[r2SCAN+rVV10] Au2AgPdIn2 (P-4m2): DOS near EF (about ±0.2 eV) = 0.374 states/eV per atom
[PBEsol] AuBiPd₂Sn (#156): DOS near EF (about ±0.2 eV) = 0.490 states/eV per atom, elastic stiffness coefficient c11 = 63.62 GPa, elastic stiffness coefficient c12 = 73.38 GPa, elastic stiffness coefficient c13 = 72.81 GPa, elastic stiffness coefficient c33 = 85.51 GPa, elastic stiffness coefficient c44 = 25.68 GPa
[r2SCAN] GaMgPd, (10-10) surface slab, thickness ≈ 8 Å, indices referred to the ordered cell, Al substituted for the outermost Ga: DOS near EF (about ±0.2 eV) = 0.410 states/eV per atom
[PBEsol] Co₂Ge₂Zr (#139), biaxial ε∥ = -1.6%, (110) plane: DOS near EF (about ±0.2 eV) = 0.644 states/eV per atom, E(ε) − E(0) = 8.395 meV per atom, mean in-plane stress (negative in compression) = -5.980 GPa
[HSE06] MgRhZr₂ (#99), under 1.5 GPa: DOS near EF (about ±0.2 eV) = 0.373 states/eV per atom, ⟨vF⟩ = 4.976 10⁵ m/s
[PBEsol] (100) LaPdRuSi₂ surface (#119), 8.2 Å thick film (remark: doubtful): DOS near EF (about ±0.2 eV) = 0.621 states/eV per atom
[r2SCAN+rVV10] TaTiSn2C4 (P3m1): DOS near EF (about ±0.2 eV) = 0.203 states/eV per atom
[vdW-DF-cx] CuRh₂Si (#225): DOS near EF (about ±0.2 eV) = 0.375 states/eV per atom, ⟨vF⟩ = 5.351 10⁵ m/s
[HSE06] (100) Ag₅Al₃ surface (#12), 4.6 Å thick film: DOS near EF (about ±0.2 eV) = 0.265 states/eV per atom
[LDA] GaMg₆Sn (#123): DOS near EF (about ±0.2 eV) = 0.412 states/eV per atom
[r2SCAN] Sc₃Zr, (0001) surface slab, film thickness ~8 Å: DOS near EF (about ±0.2 eV) = 1.651 states/eV per atom
[LDA] Al₂NiPt (#225): DOS near EF (about ±0.2 eV) = 0.373 states/eV per atom, ⟨vF⟩ = 8.172 10⁵ m/s
[SOGGA] BaLaIr (P3m1): DOS near EF (about ±0.2 eV) = 0.458 states/eV per atom, ⟨vF⟩ = 3.850 10⁵ m/s, direction-averaged Drude plasma frequency = 2.587 eV, intraband plasma energy for polarisation parallel to the basal plane = 2.802 eV, c-axis Drude plasma frequency = 2.092 eV, ρ0λ averaged over transport directions = 36.59 10⁻¹⁶ Ω m²
[BEEF-vdW] Cu3Co5 (Pmm2): DOS near EF (about ±0.2 eV) = 0.895 states/eV per atom, electron spin polarization in an energy window around EF = -64.31 %, largest on-site spin moment = 1.635 μB
[r2SCAN] W2Ag (Fmmm): DOS near EF (about ±0.2 eV) = 0.663 states/eV per atom, ⟨vF⟩ = 5.336 10⁵ m/s
[PBEsol] B₄Co₃Fe (#6), uniaxial strain ε = -2.25% along [010]: DOS near EF (about ±0.2 eV) = 0.536 states/eV per atom, electron spin polarization in an energy window around EF = -40.21 %, largest on-site spin moment = 0.870 μB, E(ε) − E(0) = 3.982 meV per atom, uniaxial stress (tension positive) = -7.537 GPa
[PBEsol] RhRu (#164), +3% [11-20] uniaxial strain, lateral dimensions fixed: DOS near EF (about ±0.2 eV) = 1.221 states/eV per atom, E(ε) − E(0) = 18.55 meV per atom, uniaxial stress (tension positive) = 14.44 GPa
[HSE06] CoFe₇ (#229): DOS near EF (about ±0.2 eV) = 0.546 states/eV per atom, electron spin polarization in an energy window around EF = -65.39 %, largest on-site spin moment = 3.066 μB
[PBEsol] SrCaAuAl (Amm2), (110) surface, 6.2 Å film: DOS near EF (about ±0.2 eV) = 0.880 states/eV per atom
[HSE06] AsLa₄Te₃ (#65): DOS near EF (about ±0.2 eV) = 0.391 states/eV per atom
[rSCAN] Al₂Mg₆Sr (#123) (remark: doubtful): DOS near EF (about ±0.2 eV) = 0.352 states/eV per atom
[rMS-RPBEl] AsBiY₂ (#129): DOS near EF (about ±0.2 eV) = 0.208 states/eV per atom
[LDA] (110) AuFePt₂ surface (#123), 5.9 Å thick film: DOS near EF (about ±0.2 eV) = 0.932 states/eV per atom, electron spin polarization in an energy window around EF = -34.93 %, largest on-site spin moment = 3.079 μB
[SCAN+rVV10] CrV₄W (#123): DOS near EF (about ±0.2 eV) = 1.237 states/eV per atom